{"formula": "triclinic C₁₄H₈Cl₅O₃PS", "sg": "P1̄", "xc": "DFT-HSE06", "calculated smallest direct band-gap energy E_g,dir [eV]": 4.56, "bandgap calculated with spin–orbit coupling (SOC) [eV]": 4.54}
{"formula": "Ba2CuTaO6", "sg": "Fm-3m", "xc": "GW (G0W0 from r²SCAN)", "calculated smallest direct band-gap energy E_g,dir [eV]": 1.75, "bandgap calculated with spin–orbit coupling (SOC) [eV]": 1.63, "Z(VBM)": 0.68, "quasiparticle residue at the bottom of the conduction band": 0.62}
{"formula": "Zn3HgSe2STe", "sg": "Pm", "xc": "r²SCAN+D4", "m_e* [m_0]": 0.10}
{"formula": "tetragonal PtRhYSi₂", "sg": "P4/nmm", "xc": "DFT-r2SCAN", "real part of the dielectric function at 633 nm": -0.32, "imaginary part of the dielectric constant at a wavelength of 633 nm": 14}
{"formula": "monoclinic NbCuO₃", "sg": "C2/m", "xc": "r²SCAN+U", "magnetic moment [Bohr magnetons per atom]": 0.00}
{"formula": "trigonal Ta₂CdBa₃O₉", "sg": "P3̄m1", "case": "N incorporated on the O sublattice (NO), crystallographic site 3e, x/a = 0.5, y/b = 0, z/c = 0", "xc": "r²SCAN with HSE06 band edges", "remark": "further charges may be stable", "(3+/2+) defect level below the bottom of the conduction band [eV]": 4.15, "(2+/0) defect level above the top of the valence band [eV]": 1.76, "(2+/0) defect level below the bottom of the conduction band [eV]": 3.33, "(0/-) defect level above the top of the valence band [eV]": 1.93, "(0/-) defect level below the bottom of the conduction band [eV]": 3.16}
{"formula": "1L phosphorene/ZrN(100) interface", "xc": "r²SCAN+rVV10", "unrelaxed separation energy per unit area [J/m2]": 1.45, "out-of-plane spacing between the 2D layer and the electrode [Å]": 2.90, "contact work function [eV]": 2.21, "vacuum level change (sheet-covered minus bare surface) [eV]": 2.01}
{"formula": "monoclinic Mn₆N", "sg": "C2/m", "xc": "r²SCAN+rVV10", "D(E) averaged from about 0.4 eV below to about 0.4 eV above E_F [states/eV per atom]": 1.103}
{"formula": "CsPbTeF", "sg": "P-6m2", "xc": "DFT-r2SCAN", "atomic volume [Å^3/atom]": 32.9}
{"formula": "non-crystalline (HfO₂)₀.₅₅(ZrO₂)₀.₄₅", "xc": "r²SCAN+rVV10", "remark": "a learned potential made the glass", "mean Born effective charge of hafnium [e]": 5.05, "mean Born effective charge of oxygen [e]": -2.54, "mean Born effective charge of zirconium [e]": 5.15}
{"formula": "1L WSSe (Se side down)/Au(111) interface", "xc": "r²SCAN+rVV10", "unrelaxed separation energy per unit area [J/m2]": 0.603, "out-of-plane spacing between the 2D layer and the electrode [Å]": 2.97, "contact work function [eV]": 5.25, "vacuum level change (sheet-covered minus bare surface) [eV]": -0.131}
{"formula": "monoclinic NiP₂O₆", "sg": "C2/m", "xc": "PBEsol+U+SOC", "highest spin magnetic moment among all atomic sites [μB]": 1.787, "max. abs. orbital moment on a single atom [μB]": 0.192}
{"formula": "Ba5ZnI4", "sg": "I4/m", "xc": "r²SCAN+rVV10", "PDOS(E_F) of barium 5d orbitals per eV per atom of Ba": 0.96, "PDOS(E_F) of zinc 3d orbitals per eV per atom of Zn": 0.008, "PDOS(E_F) of iodine 5p orbitals per eV per atom of I": 0.045}
{"formula": "trigonal Hg₃Cd₄MgTe₈", "sg": "P3m1", "xc": "PET-MAD-S 1.6+D3(BJ) (machine-learned potential)", "bulk modulus B_0 [GPa]": 40}
{"formula": "Ba2Pd4Sn3Bi", "sg": "P-4m2", "xc": "DFT-r2SCAN", "closest Pd–Sn contact distance [Å]": 2.70, "closest Pd–Bi contact distance [Å]": 2.81, "closest Ba–Pd contact distance [Å]": 3.57}
{"formula": "rhombohedral Co₄Rh(101̄1)", "sg": "R3̄m", "case": "d_slab = 4.4 Å", "xc": "DFT-PBEsol", "γ_surf [J/m2]": 2.76}
{"formula": "rhombohedral NpAlO₃", "sg": "R3̄c", "xc": "DFT-r2SCAN", "ΔE_f [eV/atom]": -3.44}
{"formula": "triclinic AlYBa₂Se₅", "sg": "P1̄", "case": "Al-on-Y antisite (AlY)", "xc": "r²SCAN+rVV10 with HSE06 band edges", "(+/0) defect level above the top of the valence band [eV]": 0.31, "(+/0) defect level below the bottom of the conduction band [eV]": 2.22}
{"formula": "tetragonal RhHf₂Mg", "sg": "P4mm", "case": "pressurized to 6 GPa", "xc": "revTPSS", "atomic volume [Å^3/atom]": 17.8}
{"formula": "monoclinic TcTl₂RbBr₈", "sg": "P2/m", "xc": "r²SCAN+rVV10", "absolute value of the spin moment μ_S at the Tc site (SOC included) [μB]": 1.94}
{"formula": "tetragonal CuPt₂Mn", "sg": "P4/mmm", "xc": "DFT-r2SCAN", "density ρ [g cm⁻³]": 14.98, "energy relative to competing phases [meV per atom]": -10, "atomisation energy per atom [eV/atom]": 5.11, "D(E_F) [per eV per atom]": 0.36}
{"formula": "Al4SiC4", "sg": "P63mc", "case": "Al migration by the vacancy mechanism, charge: 3, path: the easiest", "xc": "HSE06 on a learned potential's paths", "diffusion barrier [eV]": 1.32}
{"formula": "Mg2HgS3", "sg": "Fdd2", "xc": "DFT-r2SCAN", "ΔE_f [eV/atom]": -1.16}
{"formula": "junction between In₀.₆₂₅Ga₀.₃₇₅As₀.₉₃₇₅P₀.₀₆₂₅ and InAs₀.₃₇₅P₀.₆₂₅, pseudomorphic on InP(001)", "xc": "HSE06 with spin–orbit coupling", "conduction band offset ΔE_c (positive if lower in In₀.₆₂₅Ga₀.₃₇₅As₀.₉₃₇₅P₀.₀₆₂₅) [eV]": 0.172, "valence band offset ΔE_v (positive if lower in InAs₀.₃₇₅P₀.₆₂₅) [eV]": 0.189, "calculated band gap E_g of In₀.₆₂₅Ga₀.₃₇₅As₀.₉₃₇₅P₀.₀₆₂₅ [eV]": 0.595, "calculated band gap E_g of InAs₀.₃₇₅P₀.₆₂₅ [eV]": 0.956}